crystal & symmetry & case & method & result \\
\hline
stannite-type Cu$_{2}$HgGeTe$_{4}$(100) surface & - & film thickness 6.1 Å & HSEsol+SOC & calculated E$_{g}$ (direct) 1.000 eV \\
Cmcm LaRh(111) on F-43m InAs(110) & - & - & r²SCAN+rVV10 & minimum atom–atom distance between film and substrate 2.55 Å; interface dipole Δ -1.04 eV \\
Pr$_{2}$Pd$_{2}$In(100) surface & No. 127 & In termination above Pd & DFT (r2SCAN) & electron work function 4.0 eV \\
V3Ga2N & P4132 & - & DFT (r2SCAN) & lattice vibrational free energy at 50 K 51 meV atom⁻¹; lattice vibrational free energy at 100 K 50 meV atom⁻¹; lattice vibrational free energy at 200 K 39 meV atom⁻¹; lattice vibrational free energy at 298 K 20 meV atom⁻¹; lattice vibrational free energy at 600 K -79 meV atom⁻¹; lattice vibrational free energy at 1000 K -267 meV atom⁻¹ \\